DFT results

formula  symmetry  system  theory  resistivity from phonons at 300 K (in the basal plane) [μΩ cm]  resistivity from phonons at 300 K (along c) [μΩ cm]  electron-phonon coupling constant λ  electrons' mean free path at 300 K [nm]
hexagonal Cd₅Rb  P6/mmm  on the lattice of RbAu5  r²SCAN  36.07  12.16  0.718  7.015
trigonal Al₂LaYSi₂  P3̄m1  -  r²SCAN  21.71  37.07  0.177  14.09